Calculated properties

Calculations on Ga2Fe3Cr3C2 in P-4m2 with PBE yield a unit cell volume of 112.0 Å³ and a number of formula units Z of 1. With PBEsol, we obtain for HgCdC4N4SeS3 in P1 (remark: doubtful: two programs disagree under PBEsol) a unit-cell volume of 309.3 Å³, a number of formula units Z of 1 and a volume per atom of 22.09 Å³.